Formula & Space group & Method & Remark & Result \\
\hline
RhPd2Pt6 & Immm & r2SCAN & - & unit cell volume 270.3 Å³; number of atoms in the cell 18 \\
hexagonal close-packed zirconium & - & PBE0 & - & cell volume V 47.10 Å³; number of atoms in the cell 2 \\
FeCrBaP₂O₈ & R3 & CHGNet 0.3.0 (machine-learned potential) & - & volume of the unit cell (hexagonal axes) 509.4 Å³; number of formula units Z 3 \\
Ga₂Mn₄VTa & I4/mmm & r2SCAN & doubtful & unit-cell volume 226.4 Å³; number of formula units Z 2; volume per atom 14.15 Å³ \\
Ti2Rh5P & Pbam & r2SCAN & - & unit cell volume 217.9 Å³; number of formula units Z 2 \\
Bi₅SbSe₃Te₃ & P3m1 & rVV10 & - & conventional cell volume 398.9 Å³; number of atoms in the cell 12 \\
SrNiSi & P213 & r2SCAN & - & unit-cell volume (12 atoms) 248.5 Å³ \\
La₂SiO₄Se & Pbcm & HSE06 & - & conventional cell volume (Z = 4) 516.5 Å³ \\